C7H7Cl2CuN7 (P-1); r2SCAN+rVV10 shifted to the HSE06 gap; lowest photon energy with direct absorption coefficient α$_{dir}$ ≥ 1 μm⁻¹: 2.97 eV; calculated onset energy in excess of the band gap E$_g$: 0.05 eV; lowest photon energy with direct absorption coefficient α$_{dir}$ ≥ 10 μm⁻¹: 5.36 eV; direct absorption coefficient at 589 nm: 0.00 per μm; ideal PCE at 0.5 μm absorber thickness (direct transitions only): 3.5 %
RbPrS$_2$ (R-3m); r2SCAN+rVV10 shifted to the HSE06 gap (remark: 4f levels left out); lowest photon energy with direct absorption coefficient α$_{dir}$ ≥ 1 μm⁻¹: 3.58 eV; calculated onset energy in excess of the band gap E$_g$: 0.45 eV; lowest photon energy with direct absorption coefficient α$_{dir}$ ≥ 10 μm⁻¹: 3.69 eV; direct absorption coefficient at 589 nm: 0.00 per μm; ideal PCE at 0.5 μm absorber thickness (direct transitions only): 0.8 %
RaTaF7 (P21/m); r2SCAN shifted to the HSE06 gap; lowest photon energy with direct absorption coefficient α$_{dir}$ ≥ 1 μm⁻¹: 8.11 eV; calculated onset energy in excess of the band gap E$_g$: 0.11 eV; lowest photon energy with direct absorption coefficient α$_{dir}$ ≥ 10 μm⁻¹: 8.66 eV; direct absorption coefficient at 589 nm: 0.00 per μm; ideal PCE at 0.5 μm absorber thickness (direct transitions only): 0.0 %
Li2AlB5O10 (P21/c); r2SCAN shifted to the HSE06 gap; lowest photon energy with direct absorption coefficient α$_{dir}$ ≥ 1 μm⁻¹: 8.21 eV; calculated onset energy in excess of the band gap E$_g$: 0.74 eV; lowest photon energy with direct absorption coefficient α$_{dir}$ ≥ 10 μm⁻¹: 8.91 eV; direct absorption coefficient at 589 nm: 0.00 per μm; ideal PCE at 0.5 μm absorber thickness (direct transitions only): 0.0 %
TlHgPF$_6$ (Cm); r2SCAN+rVV10 shifted to the HSE06 gap; lowest photon energy with direct absorption coefficient α$_{dir}$ ≥ 1 μm⁻¹: 3.95 eV; calculated onset energy in excess of the band gap E$_g$: 1.09 eV; lowest photon energy with direct absorption coefficient α$_{dir}$ ≥ 10 μm⁻¹: 4.01 eV; direct absorption coefficient at 589 nm: 0.00 per μm; ideal PCE at 0.5 μm absorber thickness (direct transitions only): 0.0 %
K4P4O12·2H2O (P-1); r2SCAN shifted to the HSE06 gap; lowest photon energy with direct absorption coefficient α$_{dir}$ ≥ 1 μm⁻¹: 7.78 eV; calculated onset energy in excess of the band gap E$_g$: 0.70 eV; lowest photon energy with direct absorption coefficient α$_{dir}$ ≥ 10 μm⁻¹: 8.98 eV; direct absorption coefficient at 589 nm: 0.00 per μm; ideal PCE at 0.5 μm absorber thickness (direct transitions only): 0.0 %
LiCo(CO$_3$)$_2$ (R-3); r2SCAN+U shifted to the HSE06 gap; lowest photon energy with direct absorption coefficient α$_{dir}$ ≥ 1 μm⁻¹: 4.32 eV; calculated onset energy in excess of the band gap E$_g$: 0.09 eV; lowest photon energy with direct absorption coefficient α$_{dir}$ ≥ 10 μm⁻¹: 4.38 eV; direct absorption coefficient at 589 nm: 0.00 per μm; ideal PCE at 0.5 μm absorber thickness (direct transitions only): 0.0 %
K2NaUCl6 (P21/c); r2SCAN+U shifted to the HSE06 gap; lowest photon energy with direct absorption coefficient α$_{dir}$ ≥ 1 μm⁻¹: 3.30 eV; calculated onset energy in excess of the band gap E$_g$: 0.04 eV; lowest photon energy with direct absorption coefficient α$_{dir}$ ≥ 10 μm⁻¹: 3.46 eV; direct absorption coefficient at 589 nm: 0.00 per μm; ideal PCE at 0.5 μm absorber thickness (direct transitions only): 1.9 %
Hg$_2$VF$_8$ (C2/m); r2SCAN+U shifted to the HSE06 gap; lowest photon energy with direct absorption coefficient α$_{dir}$ ≥ 1 μm⁻¹: 3.52 eV; calculated onset energy in excess of the band gap E$_g$: 0.14 eV; lowest photon energy with direct absorption coefficient α$_{dir}$ ≥ 10 μm⁻¹: 5.34 eV; direct absorption coefficient at 589 nm: 0.00 per μm; ideal PCE at 0.5 μm absorber thickness (direct transitions only): 0.4 %
CsTbZnS$_3$ (Cmcm); r2SCAN+rVV10 shifted to the HSE06 gap (remark: 4f levels left out); lowest photon energy with direct absorption coefficient α$_{dir}$ ≥ 1 μm⁻¹: 3.67 eV; calculated onset energy in excess of the band gap E$_g$: 0.10 eV; lowest photon energy with direct absorption coefficient α$_{dir}$ ≥ 10 μm⁻¹: 4.29 eV; direct absorption coefficient at 589 nm: 0.00 per μm; ideal PCE at 0.5 μm absorber thickness (direct transitions only): 0.6 %
Ba$_7$Br$_2$Cl$_{12}$ (P-6); r2SCAN+rVV10 shifted to the HSE06 gap; lowest photon energy with direct absorption coefficient α$_{dir}$ ≥ 1 μm⁻¹: 6.26 eV; calculated onset energy in excess of the band gap E$_g$: 0.34 eV; lowest photon energy with direct absorption coefficient α$_{dir}$ ≥ 10 μm⁻¹: 6.76 eV; direct absorption coefficient at 589 nm: 0.00 per μm; ideal PCE at 0.5 μm absorber thickness (direct transitions only): 0.0 %
Fe$_2$Ta$_2$O$_7$ (C2/m); r2SCAN+U shifted to the HSE06 gap; lowest photon energy with direct absorption coefficient α$_{dir}$ ≥ 1 μm⁻¹: 3.22 eV; calculated onset energy in excess of the band gap E$_g$: 0.21 eV; lowest photon energy with direct absorption coefficient α$_{dir}$ ≥ 10 μm⁻¹: 4.84 eV; direct absorption coefficient at 589 nm: 0.00 per μm; ideal PCE at 0.5 μm absorber thickness (direct transitions only): 2.3 %